Computed values

Q: What does r2SCAN+rVV10 give for CuSbSe₃ in Cmc2₁, No. 36?
A: The mean Bader charge (Cu) is 0.48 e, the mean Bader charge (Sb) is 1.10 e and the mean Bader charge (Se) is -0.53 e.